Computed values

Compound  Symmetry  Method  Result
Ga4AsP3  #215  HSE06 hybrid DFT  unit cell volume 167.9 Å³; number of formula units Z 1; volume per atom 20.99 Å³
Fr2LuAgBr6  #225  DFT (PBEsol)  unit-cell volume (Z = 4) 1347 Å³; volume per atom 33.68 Å³
Pd2MnGa  #225  optB86b-vdW  cell volume 231.2 Å³; number of formula units Z 4
Ga2O3  #12  r2SCAN meta-GGA  unit-cell volume (Z = 6) 328.6 Å³
α-CuN3  -  HSEsol  volume of the unit cell 461.8 Å³; number of atoms in the cell 32; volume per atom 14.43 Å³
In5Ga2Sb7  #119  r2SCAN+D3(BJ)  volume of the unit cell (Z = 2) 918.9 Å³
AuSiNS  #14  r2SCAN+rVV10  volume of the unit cell 534.1 Å³; number of atoms in the cell 32; volume per atom 16.69 Å³
Zr2SnS5Se  #156  SevenNet-0+D3(BJ) (machine-learned potential)  conventional cell volume 197.7 Å³; number of atoms in the cell 9
In3Ga4P4As3  #160  r2SCAN+rVV10  volume of the conventional unit cell (hexagonal axes) 982.8 Å³; number of formula units Z 3
Tl2MnCl2F2  #139  r2SCAN+U+rVV10  unit-cell volume 297.6 Å³; number of formula units Z 2
VAg4  #12  HSE06 hybrid DFT  unit cell volume (Z = 2) 175.8 Å³
ordered In0.75Ga0.25Sb0.75As0.25  #6  HSE06 hybrid DFT  volume of the unit cell 267.9 Å³; number of atoms in the cell 8
LiScCo4Se8  F-43m  RPBE+U  unit cell volume (Z = 4) 1155 Å³; volume per atom 20.62 Å³
Sb2O3  #31  DFT (PBE)  unit cell volume 209.5 Å³; number of formula units Z 2; volume per atom 20.95 Å³
Ga2SbTe4  I4/m  r2SCAN meta-GGA  cell volume (14 atoms) 460.1 Å³; volume per atom 32.87 Å³
Sc3CdC  Pm-3m  DFT (PBEsol)  volume of the unit cell (5 atoms) 91.80 Å³
Mg2ZnSeS2  #36  r2SCAN meta-GGA  volume of the unit cell (Z = 4) 546.0 Å³
SrSbSe2F  #129  PBE+D3(BJ)  volume of the conventional unit cell (Z = 2) 237.0 Å³; volume per atom 23.70 Å³
TiAl2  Cmmm  DFT-LDA  volume of the conventional unit cell 182.2 Å³; number of formula units Z 4; volume per atom 15.18 Å³
Ce2Rh  #166  TM  volume of the conventional unit cell (hexagonal axes, Z = 3) 207.0 Å³
TmCuZn2O4  #164  r2SCAN meta-GGA  cell volume V 104.5 Å³; number of atoms in the cell 8; volume per atom 13.06 Å³
Y2Al3Si2  #12  r2SCAN meta-GGA  unit cell volume 266.5 Å³; number of atoms in the cell 14
Na2Mg2CSe  Pmm2  SevenNet-l3i5 (machine-learned potential)  cell volume V (Z = 1) 133.4 Å³
wüstite (FeO)  -  PET-OMat-S (machine-learned potential)  conventional cell volume (Z = 4) 84.74 Å³
KLiTe  #187  optPBE-vdW  unit cell volume (3 atoms) 96.78 Å³; volume per atom 32.26 Å³
Ca2CuZn2AsP2  #186  r2SCAN meta-GGA  volume of the conventional unit cell (16 atoms) 307.5 Å³
Hf3Se5Te  R3  rev-vdW-DF2  cell volume (hexagonal axes) 713.5 Å³; number of formula units Z 3
BeO  F-43m  DFT (PBE)  unit-cell volume 55.93 Å³; number of atoms in the cell 8
La7Y24InO48  #148  HSE06 hybrid DFT  cell volume (hexagonal axes, 240 atoms) 3715 Å³
BeMg3S4  #121  r2SCAN meta-GGA  unit cell volume 325.8 Å³; number of formula units Z 2
BeZn5S6  #156  HSE06 hybrid DFT  unit cell volume 228.1 Å³; number of atoms in the cell 12; volume per atom 19.00 Å³
Ni3Sb  #139  DFT (PBEsol)  cell volume 199.2 Å³; number of atoms in the cell 16; volume per atom 12.45 Å³